First-principles data

Within GGA-PBE, Zr₂Ni₂GaSb in P4̄m2, #115 is found to have a ρ_calc of 7.41 g/cm3, an energy above the convex hull of competing phases of -47 meV per atom, an E_coh of 5.24 eV atom⁻¹ and a density of states at the Fermi level of 0.02 per eV per atom.
Ba₂ZnP₂ in Ibam, #72 was studied in r2SCAN meta-GGA, where its formation energy per atom equals -1.11 eV atom⁻¹.
Within r2SCAN meta-GGA, Na2Ag2O3 in C2/m is found to have a ρ_calc of 4.90 g/cm3, an E_coh of 3.13 eV atom⁻¹ and a density of states at the Fermi level of 0.13 per eV per atom.
cubic TaC (under uniaxial strain of +1.2% in the [001] direction) was studied in r2SCAN meta-GGA, where its ρ(300 K) equals 21.1 uOhm cm. In the lab, unstrained TaC (NaCl type, Fm-3m) shows a resistivity of 30 μΩ cm.